With DFT-r2SCAN, we obtain for Mn2V3O8 (space group C2/m) a cell volume V (Z = 2) of 277.2 Å³ and a volume per atom of 10.66 Å³. With SOGGA, we obtain for double perovskite La2FeCoO6 (space group R-3) a cell volume V (hexagonal axes) of 331.9 Å³, a number of atoms in the cell of 30 and a volume per atom of 11.06 Å³. Calculations on MgZr2P3Cl (space group P4/mmm) with MACE-MPA-0 (machine-learned potential) yield a cell volume V (7 atoms) of 142.6 Å³. Calculations on Ta3W2Ti (space group P3m1) with MS0 yield a cell volume V of 99.49 Å³ and a number of formula units Z of 1.